First-principles data

Calculations on Zr2Be2Zn (P4/mbm) with r2SCAN meta-GGA yield a total moment μ_tot of 0.00 μB per formula unit.
Calculations on MnCoNi2 (F-43m) with DFT (PBE) (remark: another spin order may be lower) yield a total magnetic moment per formula unit of 6.18 μB.
With DFT (PBEsol), we obtain for Nb3NiO8 (Cm) (remark: another spin order may be lower) a net moment of 1.89 μB/formula unit.
With r2SCAN+rVV10, we obtain for AgScTiS4 (Imma) a total magnetic moment per formula unit of 0.00 μB.